Calculated properties

* GdCuSn (P6₃mc): PBE volume of the conventional unit cell 134.0 Å³, number of formula units Z 2
* PbSi₁₁ (Cm): GFN1-xTB (tight binding) volume of the conventional unit cell 560.0 Å³, number of formula units Z 2
* zinc blende gallium(III) arsenide (F4̄3m): r2SCAN volume of the conventional unit cell 183.2 Å³, number of atoms in the cell 8, volume per atom 22.89 Å³
* AlSnS₂ (I4/mcm): PBEsol volume of the conventional unit cell (16 atoms) 367.8 Å³
* K2SeBr6 (Fm-3m): MACE-MPA-0 (machine-learned potential) volume of the conventional unit cell 1244 Å³, number of atoms in the cell 36
* CoPtNi₆ (P4/mmm): EAM (force field) volume of the conventional unit cell 89.37 Å³, number of formula units Z 1, volume per atom 11.17 Å³
* NbPtAl₂ (I4̄m2): PBEsol volume of the conventional unit cell 123.5 Å³, number of atoms in the cell 8, volume per atom 15.44 Å³
* InGa₄P₅ (R3m): r2SCAN volume of the conventional unit cell (hexagonal axes) 639.5 Å³, number of atoms in the cell 30
* SnHgSe₂ (R3m): rVV10 volume of the conventional unit cell (hexagonal axes, 12 atoms) 380.9 Å³
* SrCo₂Cl₆ (C2/c): r2SCAN+U+rVV10 volume of the conventional unit cell 926.6 Å³, number of atoms in the cell 36, volume per atom 25.74 Å³
* magnesium metatitanate (I4/mcm): PBE volume of the conventional unit cell 213.0 Å³, number of atoms in the cell 20
* K2Tl4(CO3)3 (Cm): r2SCAN volume of the conventional unit cell 686.2 Å³, number of formula units Z 2
* Mn₂PtSn (F4̄3m): PET-OMat-S (machine-learned potential) (remark: not the ground state) volume of the conventional unit cell (16 atoms) 256.0 Å³
* BaVOF₄ (Fdd2): PBE+U volume of the conventional unit cell (112 atoms) 1691 Å³
* CaNiGa (P4/nmm): r2SCAN volume of the conventional unit cell 119.0 Å³, number of atoms in the cell 6
* GaAlN₂ (R3̄m): LDA volume of the conventional unit cell (hexagonal axes) 104.0 Å³, number of atoms in the cell 12, volume per atom 8.670 Å³